DFT results

CaAl2Si2-type Cd₂BaAs₂ was studied in r2SCANh, where its volume of the conventional unit cell (5 atoms) equals 138.1 Å³.
Within HSE06+D3, VCu₂Te₂ (space group I4̄2d) is found to have a volume of the conventional unit cell of 415.4 Å³ and a number of formula units Z of 4.
Within OFR2, PtTa (space group Amm2) is found to have a volume of the conventional unit cell of 196.1 Å³ and a number of atoms in the cell of 12.
Ta₆GeBi (space group I4/mmm) was studied in r2SCAN meta-GGA, where its volume of the conventional unit cell equals 630.7 Å³ and its number of formula units Z equals 4.
EuKSiS₄ (space group P2₁) was studied in r2SCAN meta-GGA, where its volume of the conventional unit cell (14 atoms) equals 361.9 Å³ and its volume per atom equals 25.85 Å³.
Within optB86b-vdW, Mo₂SiSe₂S₄ (space group P3m1) is found to have a volume of the conventional unit cell (Z = 1) of 169.4 Å³.
CaAgScSe3 (space group Cmcm) was studied in r2SCAN meta-GGA, where its volume of the conventional unit cell equals 551.0 Å³, its number of formula units Z equals 4 and its volume per atom equals 22.96 Å³.
Within r2SCAN meta-GGA, YbZr(PO4)2 (space group C2) is found to have a volume of the conventional unit cell of 279.1 Å³ and a number of atoms in the cell of 24.